{"formula": "LiO(11-20) covered by AlP(110)", "xc": "r2SCAN+rVV10", "work of separation per unit area [J/m^2]": 2.93, "closest atomic contact across the interface [Å]": 1.64, "interfacial dipole energy [eV]": 1.95}
{"formula": "Al(111) on B-ended TiB2(0001) (aluminium diboride structure)", "xc": "r2SCAN+rVV10", "interface separation energy [J/m^2]": 3.39, "W_adh (upper limit 2 × metal surface energy) [J/m^2]": 2.06, "θ_c [degrees]": 0, "equilibrium interface separation d_eq [Å]": 2.03}